{"formula": "ilmenite BiNaO₃", "sg": "R-3, no. 148", "xc": "vdW-DF3-opt2", "energy of formation [eV/atom]": -1.3}
{"formula": "AgO₁₄P₄Ru₂", "sg": "P-1, no. 2", "xc": "r²SCAN", "energy of formation [eV/atom]": -1.9}
{"formula": "Cs2V5O13", "sg": "I4mm", "xc": "r2SCAN+U", "energy of formation [eV/atom]": -2.4}
{"formula": "Ca₄Pt", "sg": "P2/m, no. 10", "xc": "PET-OMat-S (machine-learned potential)", "energy of formation [eV/atom]": -0.4}
{"formula": "C8H22I6N2Sn2", "sg": "C2/c", "xc": "r2SCAN+rVV10", "energy of formation [eV/atom]": -0.3}
{"formula": "SbZn₈", "sg": "I4/mmm, no. 139", "xc": "r²SCAN", "energy of formation [eV/atom]": 0.1}
{"formula": "AuBiSn", "sg": "P3m1, no. 156", "xc": "r²SCAN", "remark": "doubtful: it includes the strain energy of another functional's geometry", "energy of formation [eV/atom]": 0.0}
{"formula": "Ag₄Au", "sg": "I4/mmm, no. 139", "xc": "MACE-MPA-0 (machine-learned potential)", "energy of formation [eV/atom]": 0.0}
{"formula": "TiW₃", "sg": "Fm-3m, no. 225", "xc": "r²SCAN", "energy of formation [eV/atom]": 0.0}
{"formula": "AlFeHfRh", "sg": "F-43m, no. 216", "xc": "r²SCAN", "energy of formation [eV/atom]": -0.7}
{"formula": "Rb2CdGe", "sg": "Cmcm", "xc": "r²SCAN", "energy of formation [eV/atom]": -0.2}
{"formula": "ordered InP₀.₁₂₅As₀.₈₇₅", "sg": "R3m, no. 160", "xc": "r2SCAN+D3(BJ)-ATM", "remark": "doubtful: it includes the strain energy of another functional's geometry", "energy of formation [eV/atom]": -0.4}